First-principles data

Ba2SrFe2O6 [I4/mmm] / r2SCAN+U / formation energy: -2.51 eV per atom
NbPtSTe3 [P3m1] / DFT-LDA (remark: doubtful: it includes the strain energy of another functional's geometry) / formation energy: -0.43 eV per atom
HfPd5Ge [P4/mmm] / r2SCAN meta-GGA / formation energy: -0.74 eV per atom
Pd2Au6Al [C2/m] / r2SCAN meta-GGA / formation energy: -0.23 eV per atom